compound, space group, case, method, result
AuIn2, No. 140, -, DFT-PBEsol, density of states N(E) averaged over approximately E_F ± 0.2 eV 0.384 states/eV per atom
TiCr2Mn, No. 216, -, DFT-HSE06, density of states N(E) averaged over approximately E_F ± 0.2 eV 0.676 states/eV per atom; avg. Fermi velocity v_F 4.440 10⁵ m/s
MgCoGe, No. 129, -, DFT-r2SCAN, density of states N(E) averaged over approximately E_F ± 0.2 eV 0.482 states/eV per atom
Co2Fe3, No. 12, -1.2% biaxial strain in the (001) plane, optB88-vdW, density of states N(E) averaged over approximately E_F ± 0.2 eV 0.850 states/eV per atom; spin polarization near the Fermi level -58.92 %; maximum spin magnetic moment on a single atom 2.531 μ_B
MgAu2Ga, No. 225, -, DFT-PBEsol, density of states N(E) averaged over approximately E_F ± 0.2 eV 0.287 states/eV per atom; avg. Fermi velocity v_F 10.87 10⁵ m/s; arithmetic mean of the Voigt and Reuss shear moduli 11.64 GPa; E_VRH 33.64 GPa; elastic constant C11 103.8 GPa; elastic constant C12 102.1 GPa
ScMnCo4, No. 216, -, DFT-PBEsol, density of states N(E) averaged over approximately E_F ± 0.2 eV 1.159 states/eV per atom; spin polarization near the Fermi level -57.06 %; maximum spin magnetic moment on a single atom 3.475 μ_B
ScZrTi2As2, No. 107, -, DFT-HSE06, density of states N(E) averaged over approximately E_F ± 0.2 eV 0.494 states/eV per atom; arithmetic mean of the Voigt and Reuss shear moduli 83.07 GPa; E_VRH 206.4 GPa; elastic constant C11 205.1 GPa; elastic constant C12 115.9 GPa; elastic constant C13 73.85 GPa
Ti5Ni3, No. 123, "+2.4% biaxial strain in the (001) plane, other dimensions held", MS0, density of states N(E) averaged over approximately E_F ± 0.2 eV 0.945 states/eV per atom
TaMnIr6, No. 123, -, DFT-r2SCAN, density of states N(E) averaged over approximately E_F ± 0.2 eV 0.733 states/eV per atom; spin polarization near the Fermi level 30.28 %; maximum spin magnetic moment on a single atom 3.632 μ_B
SrPbP, No. 129, at 1.5 GPa, N12, density of states N(E) averaged over approximately E_F ± 0.2 eV 0.248 states/eV per atom
RuCo2NiIrAl5, No. 38, -, SOGGA, density of states N(E) averaged over approximately E_F ± 0.2 eV 0.399 states/eV per atom; maximum spin magnetic moment on a single atom 0.000 μ_B
NbO, No. 221, at 10 GPa, BEEF-vdW, density of states N(E) averaged over approximately E_F ± 0.2 eV 0.377 states/eV per atom